Calculations on zinc-blende gallium antimonide (F-43m, #216) with r2SCAN meta-GGA yield a unit cell volume of 230.5 Å³ and a number of formula units Z of 4. With rVV10, we obtain for WSnS2Se2 (Cm) a cell volume V (12 atoms) of 286.0 Å³. With r2SCAN+U, we obtain for Li4Ti3O8 (C2, #5) a cell volume of 287.1 Å³ and a number of atoms in the cell of 30. With SOGGA, we obtain for MgBe3Se4 (P-43m) a volume of the conventional unit cell of 151.6 Å³, a number of formula units Z of 1 and a volume per atom of 18.95 Å³. With r2SCAN meta-GGA, we obtain for IrCo2RuSi4 (Pmmm) a unit cell volume of 94.07 Å³ and a number of formula units Z of 1. Calculations on Ta5Ru3 (P4/mmm) with DFT (PBEsol) yield a cell volume of 128.3 Å³ and a number of formula units Z of 1. With r2SCAN meta-GGA, we obtain for Zr3Zn2Al4 (C2/m, #12) a unit cell volume of 316.6 Å³ and a number of atoms in the cell of 18. Calculations on RbSr3Nb8O16 (P21/m) with r2SCAN meta-GGA yield a conventional cell volume (Z = 2) of 776.7 Å³. Calculations on Mg3ZnO4 (C2/c, #15) with rigid-ion Morse (force field) yield a unit-cell volume (32 atoms) of 301.0 Å³ and a volume per atom of 9.408 Å³. With DFT (PBEsol), we obtain for HfTi2Nb3C6 (C2/m, #12) a unit-cell volume of 260.6 Å³ and a number of formula units Z of 2. Calculations on Na2CuF4 (P21/c) with SevenNet-l3i5 (machine-learned potential) yield a unit-cell volume of 179.2 Å³ and a number of formula units Z of 2. Calculations on La4Cu4As3P (Imm2, #44) with r2SCAN meta-GGA yield a volume of the unit cell (24 atoms) of 506.2 Å³. With LAK, we obtain for Sn3SiC4 (P-43m, #215) a volume of the conventional unit cell (8 atoms) of 118.4 Å³. With r2SCAN meta-GGA, we obtain for Zr4AlIn (Pmmn, #59) a cell volume of 257.8 Å³ and a number of formula units Z of 2. With r2SCAN+rVV10, we obtain for CoVSe3 (Ama2, #40) a unit cell volume of 441.0 Å³ and a number of formula units Z of 4. With PET-OMat-S (machine-learned potential), we obtain for InGa2N3 (I-4m2, #119) a unit cell volume of 157.2 Å³ and a number of atoms in the cell of 12.